First-principles data

| formula | space group | functional | longitudinal acoustic velocity (polycrystalline average) [km s⁻¹] | vt (polycrystal) [km s⁻¹] | θD from the mean sound velocity [K] |
|---|---|---|---|---|---|
| AlGaS3 | No. 9 | GGA-PBEsol | 4.714 | 2.854 | 338.7 |